HSE06 gives Mg₂BaP₂O₈ in P3̄ ((0001)-plane biaxial strain: -3%, cell clamped out of plane) a calculated band gap of 6.92 eV.
r2SCAN predicts that an Os/AlGaN₂(0001) stack has an interface energy of 2.93 J/m².
r2SCAN predicts that silicon hexaboride in R3̄m has a field gradient Vzz (Si) of 9.27 ×10²¹ V/m² and a field gradient's asymmetry (Si) of 0.00.
a photodiode's simulation (drift-diffusion, with HSE06's gap and AMSET on r2SCAN's bands) gives stibnite (antimony(III) sulfide) a photodiode bandwidth of 6.06 GHz, a bandwidth-efficiency product of 6.06 GHz, a saturation current density of 5254.8 A/cm² and a quantum efficiency at 405 nm of 100 %.
r2SCAN+rVV10 gives K3HTe in Pm-3m a nearest neighbours (K–H) of 2.65 Å and a nearest neighbours (K–Te) of 3.74 Å.
r2SCAN+rVV10 predicts that silicon(IV) selenide in P2₁/c has a mean electron mass of 0.65 electron masses.
r2SCAN+rVV10 predicts that BaZrH2Cl8 in P-1 has an electron mass (at 11° from c) of 1.3 m_e and an electron mass (at 11° from a) of 1.9 m_e.
r2SCAN predicts that PtMg₃Sc₃Si₂ in P6̄2m has a calculated band gap with spin-orbit coupling of 0.00 eV.